Crystal & Symmetry & Functional & Result \\
\hline
TaKSiO5 & #8 & PBE0 & volume of the unit cell 893.4 Å³; number of atoms in the cell 64 \\
intermetallic GdNi & #63 & HSEsol & volume of the unit cell 157.8 Å³; number of formula units Z 4 \\
AcHO2 & #11 & PBEsol & volume of the unit cell (8 atoms) 116.4 Å³ \\
intermetallic Rh2AgCu3 & #123 & PET-OMat-S (machine-learned potential) & volume of the unit cell (Z = 1) 81.91 Å³; volume per atom 13.65 Å³ \\
ScGaB2O6 & #148 & r²SCAN & volume of the unit cell (hexagonal axes, 30 atoms) 278.7 Å³; volume per atom 9.290 Å³ \\
Ta2MoPt & P4/mmm & r²SCAN & volume of the unit cell (4 atoms) 66.61 Å³ \\
intermetallic MnPdBe & #123 & r²SCAN & volume of the unit cell 148.6 Å³; number of atoms in the cell 12; volume per atom 12.38 Å³ \\
HfSnSe4 (hafnium tin selenide) & #65 & TM & volume of the unit cell 314.8 Å³; number of atoms in the cell 12 \\
GaSc4B3O12 & #2 & MACE-MPA-0 (machine-learned potential) & volume of the unit cell 246.9 Å³; number of atoms in the cell 20 \\
SrGa2B2O7 & Cmcm & r²SCAN & volume of the unit cell (Z = 4) 559.2 Å³; volume per atom 11.65 Å³ \\
cristobalite-like BPO4 & - & PBE & volume of the unit cell 132.3 Å³; number of atoms in the cell 12 \\
Sr2Rh5Cu5 & Pmmm & r²SCAN & volume of the unit cell 197.0 Å³; number of formula units Z 1 \\
Li5P & P-3m1 & r²SCAN & volume of the unit cell 85.86 Å³; number of formula units Z 1 \\
Li2BeO2 (lithium beryllium oxide) & #72 & r²SCAN & volume of the unit cell (20 atoms) 155.0 Å³ \\
intermetallic Zr2IrGa3 & #8 & r²SCAN & volume of the unit cell (12 atoms) 208.4 Å³ \\
BaTa2O6 & C2/m & MACE-MPA-0 (machine-learned potential) & volume of the unit cell (Z = 2) 290.6 Å³; volume per atom 16.14 Å³ \\